Simulation summary

[MACE-MPA-0 (machine-learned potential)] ordered Si0.25Ge0.75 (space group R3m), +3% equibiaxial strain in (0001): volume = 23.6 Å³ per atom
[r2SCAN+rVV10] La4 N1 Sb1 Sn1 (space group Cmcm), Sn-119 Moessbauer spectrometry: isomer shift against CaSnO3 or SnO2 (Sn) = 1.84 mm/s, quadrupole splitting (Sn) = 0.29 mm/s, field gradient Vzz (Sn) = -3.04 ×10²¹ V/m², field gradient's asymmetry (Sn) = 0.94
[r2SCAN+rVV10] Ba1 O6 Ru1 Ti1 (space group P-31m): density of states within about 0.4 eV of the Fermi level = 0.770 states/eV per atom
[GAM] Cu3Au-type VPt3: lowest optical phonon at the zone centre (negative if imaginary) = 127.5 cm⁻¹
[r2SCAN+rVV10] Au1 Cs1 Pu1 Te3 (space group P2_1/m): field gradient Vzz (Cs) = 3.72 ×10²¹ V/m², field gradient's asymmetry (Cs) = 0.36, quadrupole coupling size (Cs) = 0.309 MHz, highest NQR line (Cs) = 0.065 MHz
[r2SCAN+rVV10] C17H18O4S (space group P2_1): energy above hull = 180 meV/atom, cohesive energy = 4.91 eV/atom, density = 1.44 g/cm³
[r2SCAN meta-GGA] KHoP4O12 (space group C2/c), (110) surface, ending in O over Ho: outer atoms move out from slab middle (O) = 0.11 Å
[r2SCAN meta-GGA] Co1 Fe2 Ge1 (space group P4/mmm): lowest optical phonon at the zone centre (negative if imaginary) = 162.2 cm⁻¹
[r2SCAN+D3(BJ)] Hf3 S1 Se3 Te2 (space group P3m1) (remark: without LO-TO splitting): top optical phonon = 290 cm⁻¹
[r2SCAN+rVV10] BAsSe4 (space group I-4): electron density of states mass = 0.61 m_e, effective density of conduction states at 300 K = 1.2e+19 per cm³, distance to the next conduction band = 1.90 eV, hole mass = 0.48 m_e, hole density of states mass = 0.49 m_e, effective density of valence states at 300 K = 8.5e+18 per cm³
[r2SCAN+rVV10] copper gallium diselenide (103) deposited on copper cadmium germanium selenide (103): work of separation = 1.27 J/m², shortest distance across = 2.38 Å, interface dipole = 0.542 eV
[HSE06, as a correction to r2SCAN+rVV10] CuPt-ordered GaAlAs2 (space group R3m), (11-20) surface: surface ionisation energy by HSE06 = 5.53 eV, surface electron affinity by HSE06 at the most stable face = 3.60 eV
[r2SCAN meta-GGA] S4 Sc6 Sn1 (space group Cmcm): field gradient Vzz (Sn) = -5.94 ×10²¹ V/m², field gradient's asymmetry (Sn) = 0.84
[GGA-PBEsol] NiSi, (001) film, about 11 Å thick, with Pt for the outermost Ni: mean distance to the nearest neighbour = 2.279 Å, height between the outermost atoms = 10.22 Å, distance from a replaced site to the nearest atom of the rest of the film = 2.386 Å
[r2SCAN+rVV10] Ge3 La8 P1 Te4 (space group R-3m): resistivity times mean free path along worst axis = 54.8 ×10⁻¹⁶ Ω m²
[HSE06 hybrid DFT] K1 La2 O6 Ta1 (space group C2/m): calculated least direct gap = 5.33 eV, calculated band gap with spin-orbit coupling = 5.33 eV, calculated least direct gap with spin-orbit coupling = 5.33 eV
[r2SCAN meta-GGA] Au1 C2 Zr4 (space group Cmcm): elastic constant (C44) = 74.2 GPa, elastic constant (C55) = 102 GPa, elastic constant (C66) = 120 GPa
[r2SCAN+D3(BJ)] C6 N6 O3 (space group P6_3/m), external pressure of 2 GPa (remark: without LO-TO splitting): top optical phonon = 2275 cm⁻¹
[r2SCAN+rVV10] Au1 S1 (space group C2/m), at T = 300 K: frequency below which heat is carried in 100 nm grains (50%) = 64 cm-1, frequency below which heat is carried in 100 nm grains (90%) = 130 cm-1
[r2SCAN meta-GGA] VGaAl (space group I4/mmm): unscreened plasma energy of free electrons = 4.27 eV, least unscreened plasma energy over polarisations = 2.06 eV, lowest plasmon = 17.35 eV, sunlight absorbed by an opaque piece = 46 %, daylight through a 10 nm film = 24 %, width of hyperbolic range = 0.00 eV
[r2SCAN meta-GGA] Pd2 Sn3 Sr3 (space group C2/m): plasma frequency = 3.50 eV, rms Fermi velocity = 5.02 ×10⁵ m/s, resistivity times mean free path = 22.5 ×10⁻¹⁶ Ω m², lowest plasma frequency = 2.46 eV, highest plasma frequency = 4.21 eV, resistivity times mean free path along best axis = 17.9 ×10⁻¹⁶ Ω m²
[MS0] As1 Fe2 Nb1 P1 Zr1 (space group Pmn2_1): density of states within about 0.4 eV of the Fermi level = 0.611 states/eV per atom
[MACE-MPA-0 (machine-learned potential)] Rb1 Se4 Tl1 Y2 (space group P-6m2), (11-20) plane strained biaxially by +2%, remaining dimensions unchanged: energy relative to the unstrained cell = 6.211 meV/atom, mean in-plane stress, positive in tension = 1.557 GPa
[r2SCAN meta-GGA] As4 Cu2 La1 Y1 (space group P4mm): mean interband ε2 from 800 to 2500 nm = 14
[GGA-PBEsol] Cu2 Si1 (space group Cmcm): resistivity at 300 K = 10.4 μΩ cm
[r2SCAN meta-GGA] Fe1 Hf2 Si2 (space group P4/mbm): absorption of a small sphere in water (400 to 700 nm) = 13 μm²/μm³, absorption of a small sphere in water (700 to 1350 nm) = 5.5 μm²/μm³
[HSE06 hybrid DFT] Al1 Ca1 Li1 O4 Zn1 (space group I-4): calculated least direct gap = 5.20 eV, density = 3.69 g/cm³, energy above competing phases = 48 meV/atom
[r2SCAN meta-GGA] Cu1 La1 Sb2(102) (space group P4/nmm): surface energy = 0.73 J/m²
[r2SCAN+U+rVV10] Cl9 Cs1 W3 (space group P-3): electron mass (along c) = 18 m_e
[r2SCAN meta-GGA] Al1 Hf1 V1 (space group Imma): log moment slope with log volume = 2.30, hydrostatic bulk modulus = 117 GPa
[r2SCAN+SOC] Ba2 O7 P2 (space group P1): r2SCAN gap with the coupling = 6.15 eV
[r2SCAN+rVV10] non-crystalline Ga0.37In0.32Sn0.31O1.65 (remark: a learned potential made the glass; this method failed its lab check; its conductivities tend to be low): Allen-Feldman thermal conductivity (600 K) = 0.907 W/(m K)